Computed values

Within SG4, Ti3MnPd4 (P4/mmm) (-2.4% biaxial strain in the (001) plane) is found to have a density of states N(E) averaged over approximately E_F ± 0.2 eV of 0.643 states/eV per atom, an elastic strain energy of 7.862 meV per atom and a mean in-plane stress σ_∥ (positive = tensile) of -3.181 GPa.

Within PBEsol, Fe2PtPd (P4/mmm) (+2.4% biaxial strain in the (001) plane, other dimensions held) is found to have a density of states N(E) averaged over approximately E_F ± 0.2 eV of 0.722 states/eV per atom, an average v_F of 4.222 10⁵ m/s, a spin polarization around the Fermi energy of -51.82 %, a max. atomic spin moment m_s of 3.024 μB, an elastic strain energy of 20.50 meV per atom and a mean in-plane stress σ_∥ (positive = tensile) of 9.608 GPa.

The (100) surface of SrPdRuGe2 (I-4m2) (8.4 Å film) was studied in HSE06, where its density of states N(E) averaged over approximately E_F ± 0.2 eV equals 0.278 states/eV per atom.

Within r2SCAN, RuScZn5 (P4/mmm) is found to have a density of states N(E) averaged over approximately E_F ± 0.2 eV of 0.555 states/eV per atom.

2H-S2Ta (P6_3/mmc) was studied in rev-vdW-DF2, where its density of states N(E) averaged over approximately E_F ± 0.2 eV equals 0.792 states/eV per atom and its ΔE relative to R-3m equals -18.45 meV per atom.

Within HSE06, Nb (Fddd) (at 3 GPa) is found to have a density of states N(E) averaged over approximately E_F ± 0.2 eV of 0.884 states/eV per atom and an average v_F of 6.501 10⁵ m/s.

BaZn3In (I4mm) was studied in WC, where its density of states N(E) averaged over approximately E_F ± 0.2 eV equals 0.614 states/eV per atom.

LaZnAl (C2/m) was studied in PBEsol, where its density of states N(E) averaged over approximately E_F ± 0.2 eV equals 0.729 states/eV per atom and its ρ_0λ averaged over transport directions equals 17.16 10⁻¹⁶ Ω m².

Within r2SCAN, HfNbCGe (P-3m1) (-2.4% biaxial strain in the (11-20) plane) is found to have a density of states N(E) averaged over approximately E_F ± 0.2 eV of 0.369 states/eV per atom, an elastic strain energy of 18.27 meV per atom and a mean in-plane stress σ_∥ (positive = tensile) of -8.202 GPa.

Within r2SCAN, AgCaMgY (F-43m) (+1.2% uniaxial strain along [110]) is found to have a density of states N(E) averaged over approximately E_F ± 0.2 eV of 0.742 states/eV per atom, an average v_F of 4.513 10⁵ m/s, an elastic strain energy of 0.648 meV per atom and a uniaxial tensile stress (negative in compression) of 0.653 GPa.

Within PBEsol, a (101) slab of HfSi3Ta4 (I4/mcm) (11.3 Å film) is found to have a density of states N(E) averaged over approximately E_F ± 0.2 eV of 0.673 states/eV per atom.

Within HISS, Ag5Pt3 (R-3m) (remark: doubtful) is found to have a density of states N(E) averaged over approximately E_F ± 0.2 eV of 0.256 states/eV per atom.